Calculated properties

At the r2SCAN+U level, Li2CoFeO4 (space group R-3m, #166) (remark: the magnetic order is undecided) shows a net moment of 5.00 μB/formula unit.

According to PBE0, Si9CO20 (space group I-4, #82) has a net moment of 0.00 μB/formula unit.

At the r²SCAN level, Na2Zn3O4 (space group C2/c, #15) shows a net moment of 0.00 μB/formula unit.

At the r²SCAN level, cobalt triantimonide (CoSb3) (space group Im-3, #204) shows a net moment of 0.00 μB/formula unit.

According to r2SCAN+rVV10, Na2PbPaCl8 (space group P2/m) has a net moment of 1.00 μB/formula unit.

According to r2SCAN+U, ZnVO3 (space group Cmcm, #63) (remark: the magnetic order is undecided) has a net moment of 1.0 μB/formula unit.

According to r2SCAN+rVV10, PdS2Br6 (space group C2, #5) has a net moment of 0.00 μB/formula unit.

At the r2SCAN+rVV10 level, CsInCl3 (space group R-3, #148) shows a net moment of 0.00 μB/formula unit.

According to LDA, Ni2Cu3Al (space group Pm, #6) (remark: another spin order may be lower) has a net moment of 0.60 μB/formula unit.

At the MN15-L level, Cu2ZnO4 (space group Fd-3m, #227) shows a net moment of 3.99 μB/formula unit.

At the r2SCAN+U level, KTi2F6 (space group P4/nmm, #129) shows a net moment of 3.00 μB/formula unit.

At the GGA-PBEsol level, Fe3GaSi2 (space group P6/mmm, #191) shows a net moment of 0.00 μB/formula unit.

According to r²SCAN, Y3PuGe3 (space group C2, #5) has a net moment of 0.00 μB/formula unit.

At the GGA-PBE level, Ti2TaMoCo8 (space group P3m1, #156) (remark: another spin order may be lower) shows a net moment of 4.92 μB/formula unit.

According to r²SCAN, La3Au4Ge4 (space group P-4m2, #115) has a net moment of 0.00 μB/formula unit.

At the rev-vdW-DF2 level, Cu3Te (space group R-3m, #166) shows a net moment of 0.00 μB/formula unit.

At the r²SCAN level, Nb10O23 (space group C2/m, #12) shows a net moment of 1.07 μB/formula unit.

According to rev-vdW-DF2, AsTeI (space group P3m1, #156) has a net moment of 0.00 μB/formula unit.

At the r2SCAN+U level, CrV2O7 (space group Pa-3, #205) shows a net moment of 2.0 μB/formula unit.

According to GGA-PBEsol, TiTa2 (space group Fd-3m) (remark: another spin order may be lower) has a net moment of 0.80 μB/formula unit.

According to r2SCAN+rVV10, BaSe2S (space group Cmm2, #35) has a net moment of 0.00 μB/formula unit.

According to GGA-PBEsol, Pt2SnSb (space group P-6m2, #187) has a net moment of 0.00 μB/formula unit.

At the r2SCAN+rVV10 level, BiAlCl6 (space group P-31c, #163) shows a net moment of 0.00 μB/formula unit.

At the r2SCAN+U level, LiMgZnVO4 (space group P4_1, #76) (remark: the magnetic order is undecided) shows a net moment of 2.0 μB/formula unit.